According to rVV10, LaHCl<sub>2</sub> in R3m, No. 160 has a lowest q = 0 optical phonon frequency ν<sub>opt</sub> (minus sign if imaginary) of 146.4 cm⁻¹.
According to HSE12s, ordered Sn<sub>0.75</sub>Si<sub>0.25</sub>O<sub>2</sub> in P-4m2, No. 115 (P = 2.5 GPa) has a lowest q = 0 optical phonon frequency ν<sub>opt</sub> (minus sign if imaginary) of -254.2 cm⁻¹.
At the r2SCAN+D3(BJ) level, C<sub>5</sub>FeO<sub>5</sub> in C2/c, No. 15 shows a lowest q = 0 optical phonon frequency ν<sub>opt</sub> (minus sign if imaginary) of 34.27 cm⁻¹.
According to GGA-PBEsol, MgZn3Se2Te2 in P3m1 has a lowest q = 0 optical phonon frequency ν<sub>opt</sub> (minus sign if imaginary) of 26.21 cm⁻¹.
According to HSE, SrAg<sub>2</sub>SiSTe<sub>3</sub> in Cm, No. 8 (fixed BaAg<sub>2</sub>SiSTe<sub>3</sub> cell) has a lowest q = 0 optical phonon frequency ν<sub>opt</sub> (minus sign if imaginary) of 16.94 cm⁻¹.
At the PET-OMat-S (machine-learned potential) level, Zr<sub>2</sub>AuAg in I4/mmm, No. 139 shows a lowest q = 0 optical phonon frequency ν<sub>opt</sub> (minus sign if imaginary) of 89.09 cm⁻¹.
According to GGA-PBEsol, Sn<sub>2</sub>PbSi in I-42d, No. 122 ([110] axis strained uniaxially by -2%) has a lowest q = 0 optical phonon frequency ν<sub>opt</sub> (minus sign if imaginary) of 27.89 cm⁻¹.
According to HSE, Sr<sub>2</sub>FeO<sub>2</sub>F<sub>2</sub> in I4/mmm, No. 139 (uniaxial [110] strain of -3.6%, laterally clamped) has a lowest q = 0 optical phonon frequency ν<sub>opt</sub> (minus sign if imaginary) of 122.4 cm⁻¹.
At the GGA-PBEsol level, Cs<sub>2</sub>TiBr<sub>5</sub>I in I4mm, No. 107 (biaxially strained by +1% in the (110) plane) shows a lowest q = 0 optical phonon frequency ν<sub>opt</sub> (minus sign if imaginary) of 25.86 cm⁻¹.
According to r²SCAN, Y<sub>2</sub>SbTe in P4/mmm, No. 123 (fixed In<sub>2</sub>SbTe cell) has a lowest q = 0 optical phonon frequency ν<sub>opt</sub> (minus sign if imaginary) of 58.50 cm⁻¹, a ρ<sub>ab</sub> (phonon-limited, 300 K) of 24.39 uOhm cm, a phonon-limited electrical resistivity ρ<sub>c</sub> at 300 K of 19.41 uOhm cm, a total EPC strength λ of 0.308 and an electron mean free path at 300 K of 9.036 nm.
At the PET-MAD-S 1.6+D3(BJ) (machine-learned potential) level, Cu<sub>2</sub>CaSiS<sub>3</sub>Se in Cm, No. 8 shows a lowest q = 0 optical phonon frequency ν<sub>opt</sub> (minus sign if imaginary) of 57.29 cm⁻¹.
At the GGA-PBEsol level, ordered Ga<sub>0.25</sub>Al<sub>0.75</sub>N in R-3m, No. 166 ([1-100] axis strained uniaxially by +0.75%) shows a lowest q = 0 optical phonon frequency ν<sub>opt</sub> (minus sign if imaginary) of 145.2 cm⁻¹, an average lattice thermal conductivity at 300 K of 17.86 W/(m·K), a 300 K lattice thermal conductivity (LTC) transverse to the c axis of 21.43 W/(m·K), a c-axis κ<sub>lat</sub> at 300 K of 10.73 W/(m·K) and a mean phonon thermal conductivity κ<sub>ph</sub> at 300 K, excluding phonon-isotope scattering of 17.96 W/(m·K).
At the PET-OMat-S (machine-learned potential) level, Ba<sub>2</sub>MgS<sub>3</sub> in P-3m1, No. 164 shows a lowest q = 0 optical phonon frequency ν<sub>opt</sub> (minus sign if imaginary) of 63.71 cm⁻¹.
According to r²SCAN, Ba<sub>2</sub>SnPbO<sub>6</sub> in C2/m, No. 12 ([100] axis strained uniaxially by -1%) has a lowest q = 0 optical phonon frequency ν<sub>opt</sub> (minus sign if imaginary) of 47.45 cm⁻¹.
According to MACE-MPA-0 (machine-learned potential), RhCu<sub>4</sub>Al<sub>3</sub> in P3m1, No. 156 has a lowest q = 0 optical phonon frequency ν<sub>opt</sub> (minus sign if imaginary) of 45.22 cm⁻¹.
According to AM05, SrRhP in P-6m2, No. 187 has a lowest q = 0 optical phonon frequency ν<sub>opt</sub> (minus sign if imaginary) of 106.3 cm⁻¹.
According to PET-OMAD-S (machine-learned potential), Ga<sub>3</sub>Al<sub>3</sub>As<sub>4</sub>Sb<sub>2</sub> in P3m1, No. 156 has a lowest q = 0 optical phonon frequency ν<sub>opt</sub> (minus sign if imaginary) of 34.81 cm⁻¹.
At the PET-OMat-S (machine-learned potential) level, CaLaTeSe in R3m, No. 160 shows a lowest q = 0 optical phonon frequency ν<sub>opt</sub> (minus sign if imaginary) of 110.0 cm⁻¹.
At the r2SCAN+D3(BJ) level, MgAcSiBr in R-3m, No. 166 (fixed MgAcGeBr cell) shows a lowest q = 0 optical phonon frequency ν<sub>opt</sub> (minus sign if imaginary) of 37.62 cm⁻¹.
At the HSE level, KIrS<sub>2</sub> in R3m, No. 160 ([0001] axis strained uniaxially by -1.5%) shows a lowest q = 0 optical phonon frequency ν<sub>opt</sub> (minus sign if imaginary) of 107.8 cm⁻¹.
At the GGA-PBEsol level, ScInS<sub>2</sub> in R-3m, No. 166 shows a lowest q = 0 optical phonon frequency ν<sub>opt</sub> (minus sign if imaginary) of 52.08 cm⁻¹.
At the GGA-PBEsol level, Mg<sub>2</sub>Zn<sub>2</sub>SeTe<sub>3</sub> in P-4m2, No. 115 (+1.5% [100]/[001] shear strain) shows a lowest q = 0 optical phonon frequency ν<sub>opt</sub> (minus sign if imaginary) of 36.69 cm⁻¹.
At the HISS+SOC level, AgInCl4 in I-4 (pressure: 3 GPa) shows a lowest q = 0 optical phonon frequency ν<sub>opt</sub> (minus sign if imaginary) of 33.33 cm⁻¹.
According to HSE, AgSn<sub>2</sub>Te<sub>3</sub> in Immm, No. 71 has a lowest q = 0 optical phonon frequency ν<sub>opt</sub> (minus sign if imaginary) of 37.79 cm⁻¹.